Simulation summary

Crystal	Symmetry	System	Method	S at carrier concentration 1e+18 cm⁻³ and T = 300 K [μV K⁻¹]	S at carrier concentration 1e+19 cm⁻³ and T = 300 K [μV K⁻¹]	S at carrier concentration 1e+20 cm⁻³ and T = 300 K [μV K⁻¹]	S at carrier concentration 1e+21 cm⁻³ and T = 300 K [μV K⁻¹]
Zn(NO3)2·2H2O	P21/c, #14	p-type transport	HSE06 with spin–orbit coupling	647	450	258	102